amorphous Zn0.42Sn0.27W0.18Si0.13O1.76 was studied in r2SCAN+rVV10 (remark: a learned potential made the glass), where its Cahill–Pohl κ_min at 300 K equals 0.83 W/m·K, its high-T Cahill-Watson-Pohl minimum thermal conductivity equals 0.91 W/m·K, its longitudinal speed of sound equals 4.44 km s⁻¹ and its vT equals 2.31 km s⁻¹.
Within r2SCAN meta-GGA, NaLiRu2O6 (C2) is found to have a mean bond length at the Li site for 6-fold coordination of 2.192 Å and a mean bond length at the Na site for 6-fold coordination of 2.242 Å.